## Mg-Hf-Ag compound MgHfAg4 [No. 65]
r²SCAN+SOC results
volume of the conventional unit cell: 215.1 Å³
number of formula units Z: 2

## 3R-niobium(IV) sulfide
r²SCAN+rVV10 results
cell volume (hexagonal axes, Z = 3): 176.6 Å³

## anatase-type zirconium(IV) oxide
rigid-ion Morse (force field) results
volume of the unit cell: 171.0 Å³
number of atoms in the cell: 12

## InCl2I [No. 12]
DFT (LDA) results
conventional cell volume: 525.9 Å³
number of formula units Z: 4

## Mg4ZnCd3Te8 (magnesium zinc cadmium telluride) [No. 5]
DFT-PBEsol results
volume of the conventional unit cell: 1055 Å³
number of formula units Z: 2

## La-Cu-Ag compound La2CuAg [No. 38]
DFT-r2SCAN results
cell volume V (8 atoms): 216.1 Å³

## Ca-Cu-Zn compound Ca2CuZn3 [No. 166]
DFT-PBEsol results
volume of the unit cell (hexagonal axes): 332.0 Å³
number of formula units Z: 3
volume per atom: 18.44 Å³

## YBiTe (yttrium bismuth telluride) [No. 139]
r²SCAN+rVV10 results
volume of the conventional unit cell: 355.6 Å³
number of formula units Z: 4
volume per atom: 29.63 Å³

## In3Se2S2 [No. 166]
DFT-r2SCAN results
cell volume (hexagonal axes, 21 atoms): 514.9 Å³
volume per atom: 24.52 Å³

## titanium(IV) oxide-II
rigid-ion Morse (force field) results
volume of the unit cell: 124.9 Å³
number of atoms in the cell: 12

## Mn-In-Al compound Mn2InAl [No. 123]
DFT-r2SCAN results
remark: doubtful
conventional cell volume (4 atoms): 64.48 Å³

## B5N3PAs [No. 44]
PET-OMat-S (machine-learned potential) results
cell volume: 167.5 Å³
number of formula units Z: 2
volume per atom: 8.376 Å³

## Ta3NiSi4 (tantalum nickel silicide) [No. 6]
DFT-PBE results
conventional cell volume: 118.8 Å³
number of formula units Z: 1

## PtSn2S5Se [No. 156]
rVV10 results
conventional cell volume: 202.4 Å³
number of formula units Z: 1

## Ge2W5As2Te10 [No. 156]
r²SCAN+rVV10 results
volume of the unit cell: 486.0 Å³
number of atoms in the cell: 19

## SmGd3Al4O12 (samarium gadolinium aluminum oxide) [No. 6]
PBE+U results
volume of the conventional unit cell (20 atoms): 214.0 Å³

## Ca-Ni-Pd-In compound Ca6Ni2PdIn3 [No. 65]
PET-OMat-S (machine-learned potential) results
remark: doubtful: it relaxed to a cell whose proportions differ from the given one's by over 8%
volume of the conventional unit cell (24 atoms): 592.1 Å³
volume per atom: 24.67 Å³

## Li2Sr2W3O12 [P1]
DFT-HSE06 results
volume of the unit cell: 284.6 Å³
number of atoms in the cell: 19
volume per atom: 14.98 Å³

## Zn6Se2Te3S [No. 5]
rev-vdW-DF2 results
unit-cell volume: 522.1 Å³
number of atoms in the cell: 24

## ScAl3N4 [P-43m]
PET-MAD-S 1.6 (machine-learned potential) results
unit cell volume (8 atoms): 91.26 Å³

## TaGe (tantalum germanide) [No. 187]
vdW-DF results
unit cell volume (2 atoms): 35.61 Å³

## CdPbO3 (cadmium lead oxide) [No. 148]
r²SCAN+rVV10 results
cell volume (hexagonal axes, 30 atoms): 414.8 Å³

## Na2H4InO4Cl [P4/nmm]
GAM results
unit cell volume: 333.9 Å³
number of atoms in the cell: 24
volume per atom: 13.91 Å³

## AuIrSe4 [P2/m]
DFT-r2SCAN results
unit cell volume: 132.7 Å³
number of atoms in the cell: 6
volume per atom: 22.12 Å³

## Cd2SSe [No. 123]
DFT-r2SCAN results
unit cell volume: 86.59 Å³
number of formula units Z: 1
volume per atom: 21.65 Å³

## SrPd2Si2 (strontium palladium silicide) [No. 139]
TPSS results
unit cell volume: 184.3 Å³
number of atoms in the cell: 10

## ScBiCa2Ge2O9 [No. 14]
DFT-r2SCAN results
volume of the unit cell: 841.8 Å³
number of formula units Z: 4
volume per atom: 14.03 Å³

## RhCo2Cu2Al5 [C2/m]
MACE-MPA-0 (machine-learned potential) results
volume of the unit cell: 272.9 Å³
number of atoms in the cell: 20
volume per atom: 13.64 Å³

## InAlMgSiO6 [No. 146]
DFT-HSE06 results
volume of the unit cell (hexagonal axes): 287.3 Å³
number of atoms in the cell: 30

## KCuNi2S4 (potassium copper nickel sulfide) [No. 119]
DFT-r2SCAN results
volume of the unit cell (Z = 2): 304.5 Å³
volume per atom: 19.03 Å³

## NaKIn2O2 [Cm]
DFT-r2SCAN results
unit cell volume: 250.4 Å³
number of formula units Z: 2

## tungsten(IV) sulfide [No. 14]
GFN1-xTB (tight binding) results
unit cell volume (12 atoms): 204.9 Å³
volume per atom: 17.07 Å³